Li$_4$H$_3$O$_3$I (P2$_1$/m, #11) was studied in MACE-MPA-0 (machine-learned potential), where its cell volume V (Z = 2) equals 317.0 Å³.
Within DFT-PBE, Ga$_3$In$_3$P$_4$As$_2$ (Cm, #8) is found to have a cell volume V (Z = 2) of 590.4 Å³.
Within PET-OMAD-S (machine-learned potential), WTaSi$_4$ (P4/mmm, #123) is found to have a cell volume V (Z = 1) of 83.22 Å³.
GaZn$_4$Ge (Pmmm, #47) was studied in r2SCAN+SOC, where its cell volume V (6 atoms) equals 95.09 Å³.
GaZn$_2$SrGe (I4mm, #107) was studied in DFT-r2SCAN, where its cell volume V equals 200.2 Å³ and its number of formula units Z equals 2.
Within DFT-r2SCAN, Rh$_7$Mg$_2$Sc$_2$P$_6$ (Pn-3m, #224) is found to have a cell volume V of 492.0 Å³ and a number of atoms in the cell of 34.
Within DFT-r2SCAN, Zn2Ga3Ge5 (P-3m1) is found to have a cell volume V of 1632 Å³ and a number of atoms in the cell of 80.
Within DFT-PBE, indium(I) bromide (Pm-3m, #221) is found to have a cell volume V (Z = 1) of 63.81 Å³.